r²SCAN+U predicts that Co3TeO8 [P63mc] has a rms displacement along one axis at 298 K (Co) of 0.053 Å, a rms displacement along one axis at 298 K (Te) of 0.050 Å and a rms displacement along one axis at 298 K (O) of 0.066 Å.

TASK gives lithium magnesium silver telluride (LiMgAgTe<sub>2</sub>) [I-4m2, #119] (remark: doubtful) a hole mass (harmonic mean over directions) of 0.540 m_e.

DFT-r2SCAN gives Ba4InIrO8 [Cmmm] a shear modulus of 48.5 GPa, a Young's modulus of 126 GPa, a Poisson ratio of 0.30, a density of 7.13 g/cm³, a hydrostatic bulk modulus of 104 GPa and a universal anisotropy index of 0.27.

DFT-r2SCAN gives intermetallic Ba<sub>5</sub>GaAl<sub>5</sub> [P-6m2, #187] a plasma frequency of 2.19 eV, a rms Fermi velocity of 3.66 ×10⁵ m/s, a resistivity times mean free path of 41.5 ×10⁻¹⁶ Ω m², a lowest plasma frequency of 2.08 eV, a highest plasma frequency of 2.24 eV and a resistivity times mean free path along best axis of 40.3 ×10⁻¹⁶ Ω m².

DFT-r2SCAN predicts that scandium aluminum phosphide (ScAl<sub>7</sub>P<sub>8</sub>) [P3m1, #156] has a bulk modulus of 86 GPa.

r²SCAN+rVV10 with HSE06 band edges predicts that Au(111)/MgGa<sub>2</sub>O<sub>4</sub>(001) has an electron barrier of 2.29 eV.

r²SCAN+rVV10 predicts that intermetallic TiWRe [I4mm, #107] has a shear modulus of 145 GPa and a Young's modulus of 367 GPa.

r²SCAN+rVV10 predicts that potassium thallium uranium telluride (KTl<sub>3</sub>U<sub>2</sub>Te<sub>6</sub>) [C2/m, #12] has an electrons per atom (filled shells, K 3p) of 6.0, a band centre from the valence band top (filled shells, K 3p) of -13.61 eV, an electrons per atom (filled shells, Tl 6s) of 1.9, a band centre from the valence band top (filled shells, Tl 6s) of -4.79 eV, an electrons per atom (filled shells, Tl 6p) of 1.1 and an electrons per atom (filled shells, U 6d) of 2.4.